Computed values

Au3Zn with silver occupying 10 out of 24 gold sites and bismuth occupying 1 out of 8 zinc sites was studied in DFT-r2SCAN (remark: it fails the test of stability), where its relative volume change upon formation from the pure elements equals -0.39 %, its energy of formation ΔEf equals -0.0942 eV/atom and its energy relative to competing phases equals 0.0199 eV/atom.

Within DFT-r2SCAN, VCrFe14 (Cmmm, #65) is found to have an energy above the ground-state hull of 30 meV per atom, a cohesive energy per atom of 4.60 eV atom⁻¹, an electronic DOS g(EF) of 0.45 per eV per atom, an unrenormalised electronic heat capacity coefficient of 16.8 mJ/(mol K²) and a mass per unit volume of 7.78 g cm⁻³.

alpha-(UO2)2(C2O4)(OH)2·2H2O was studied in r²SCAN+rVV10, where its phonon entropy Sph(50 K) equals 40 J/(mol K), its phonon entropy Sph(100 K) equals 112 J/(mol K), its phonon entropy Sph(200 K) equals 251 J/(mol K), its phonon entropy Sph(298 K) equals 363 J/(mol K), its phonon entropy Sph(600 K) equals 623 J/(mol K) and its phonon entropy Sph(1000 K) equals 851 J/(mol K).

Within DFT-r2SCAN, HfGa2Al (I-4m2, #119) is found to have an energy above the ground-state hull of 0.0 meV per atom, a cohesive energy per atom of 4.35 eV atom⁻¹, an electronic DOS g(EF) of 0.25 per eV per atom, an unrenormalised electronic heat capacity coefficient of 2.36 mJ/(mol K²), a mass per unit volume of 8.51 g cm⁻³ and an energy of formation including the spin-orbit interaction of -0.445 eV atom⁻¹.

Within r²SCAN+U, Ba2La2Mn4O11 (Cmmm) is found to have a constant-volume heat capacity (Cv, 50 K) of 66 J/(mol K), a constant-volume heat capacity (Cv, 100 K) of 179 J/(mol K), a constant-volume heat capacity (Cv, 200 K) of 325 J/(mol K), a constant-volume heat capacity (Cv, 298 K) of 390 J/(mol K), a constant-volume heat capacity (Cv, 600 K) of 450 J/(mol K) and a constant-volume heat capacity (Cv, 1000 K) of 466 J/(mol K).

Within PBEsol+DMFT, WNi3Mg2 (P4/mmm, #123) is found to have a coefficient of the T-linear term in the electronic heat capacity of 9.498 mJ/(mol K²).

MgSnTeO6 (P-31c) was studied in DFT-r2SCAN, where its constant-volume heat capacity (Cv, 50 K) equals 13.5 J/(mol K), its constant-volume heat capacity (Cv, 100 K) equals 49.5 J/(mol K), its constant-volume heat capacity (Cv, 200 K) equals 118.8 J/(mol K), its constant-volume heat capacity (Cv, 298 K) equals 160.2 J/(mol K), its constant-volume heat capacity (Cv, 600 K) equals 204.3 J/(mol K) and its constant-volume heat capacity (Cv, 1000 K) equals 216.9 J/(mol K).

LaHICl (P63mc) was studied in r²SCAN+rVV10, where its phonon entropy Sph(50 K) equals 18.8 J/(mol K), its phonon entropy Sph(100 K) equals 50.0 J/(mol K), its phonon entropy Sph(200 K) equals 94.8 J/(mol K), its phonon entropy Sph(298 K) equals 124.4 J/(mol K), its phonon entropy Sph(600 K) equals 184.0 J/(mol K) and its phonon entropy Sph(1000 K) equals 232.0 J/(mol K).